Computed values

Formula  Symmetry  Case  Theory  Remark  Result  experiment
Pd5CuGa6  Cmmm  -  PET-OMat-S (machine-learned potential)  -  lowest zone-center optical phonon frequency (negative if imaginary) -26.84 cm⁻¹  -
Sr3Sc2O5S  P4/mmm  +1.5% biaxial strain in the (001) plane  r2SCAN  -  a 4.130 angstrom; lattice parameter c 10.66 angstrom; mass per unit volume 4.247 g/cm^3; average nearest-neighbor distance 2.324 angstrom; minimum first-shell distance around S 3.360 angstrom; distance from sulfur to the furthest atom in its first coordination sphere 4.130 angstrom  -
As4 Be1 Mg1 Sn2  I-4  magnesium-on-tin antisite, site 2d at 0 0.5 0.75  r2SCAN+rVV10 with HSE06 band edges  further charges may be stable  (−/2−) double acceptor level above the valence band 0.19 eV; (−/2−) double acceptor level below the conduction band 1.07 eV  -
WO3  Pbcn  (101) surface, ending in 0.5 W (out of WO) over W0.5O (out of WO), 2 O, 2 O, WO, WO and 2 O, from the bulk band edges  HSE06  -  surface electron affinity 6.42 eV  WO3 (P21/c): surface electron affinity 6.4 eV
Mg2PtO4  Imma  -  r2SCAN  -  cell volume per atom 11.1 Å³ per atom  -
As1 Ge1 P1  P2_1  free holes  HSE06+SOC  -  Seebeck coefficient (1e+18 cm⁻³ doping, 600 K) 638 uV/K; Seebeck coefficient (1e+19 cm⁻³ doping, 600 K) 441 uV/K; Seebeck coefficient (1e+20 cm⁻³ doping, 600 K) 252 uV/K; Seebeck coefficient (1e+21 cm⁻³ doping, 600 K) 95 uV/K  -
Ga3 Ge1 Pt4 Y2  P-4m2  -  r2SCAN  -  electric field gradient Vzz at Y 4.84 ×10²¹ V/m²; yttrium electric field gradient (EFG) asymmetry parameter 0.27; electric field gradient Vzz at Ge -3.02 ×10²¹ V/m²; germanium electric field gradient (EFG) asymmetry parameter 0.00; abs(CQ) for Ge 14.3 MHz; highest Ge NQR frequency 2.38 MHz  -
F6 Fe1 Na1 Ni1  P-31c  -  r2SCAN+U  -  antiferromagnetic-to-paramagnetic transition temperature 3.9 K; magnetic transition temperature (MFA) 6.7 K; Curie-Weiss temperature θCW 3.6 K; magnon band width 2.3 meV; maximum spin wave speed c_max 0.10 km s⁻¹; spin-wave velocity along the slowest direction 0.07 km s⁻¹  -
Bi1 Hg1 Li1 Mg1  F-43m  -  r2SCAN  -  stiffness coefficient c11 88.7 GPa; stiffness coefficient c12 15.9 GPa; stiffness coefficient c44 14.8 GPa  -
Cd1 Ge1 N2  I-42d  nitrogen self-interstitial  HSE06  -  (2+/+) double donor level above the valence band 0.97 eV; (2+/+) double donor level below the conduction band 1.05 eV; (+/0) donor level above the valence band 1.86 eV; (+/0) donor level below the conduction band 0.16 eV  -
K3Y2InS6  C2/m  -  r2SCAN+rVV10  -  energy above the hull (EAH) 27 meV per atom; cohesive energy 4.54 eV/atom; mass per unit volume 3.34 g/cm^3  -
B1 Cu2 In1 Se4  I-4  hydrogen interstitial, in the growth that favours it most  r2SCAN with HSE06 band edges  -  defect formation energy ΔHD,q (q = +1, EF = EV) 1.02 eV; defect formation energy ΔHD,q (q = -1, EF = EV) 2.35 eV  -
Ga1 Ge3 Ti2  Amm2  -  r2SCAN  -  bulk modulus B0 119 GPa  -
As6 Si1 Sn5  Cm  -  r2SCAN+D3(BJ)  without LO-TO splitting  top zone-centre optical mode 385 cm⁻¹  -
Ca1 Fe1 La1 Mo1 O6  Pc  -  r2SCAN+U  -  B/G 2.34; speed of longitudinal sound waves 6.95 km s⁻¹; sound velocity vT (shear mode) 3.62 km s⁻¹; average elastic wave velocity vm 4.05 km s⁻¹; T_Debye 525 K; minimum phonon thermal conductivity 1.5 W/m·K  -
Mn4 S8 Sn1  R-3m  -  r2SCAN  metallic, and in good metals electrons carry most of the heat  B/G 1.44; speed of longitudinal sound waves 4.66 km s⁻¹; sound velocity vT (shear mode) 2.80 km s⁻¹; average elastic wave velocity vm 3.10 km s⁻¹; T_Debye 336 K; minimum phonon thermal conductivity 0.76 W/m·K  -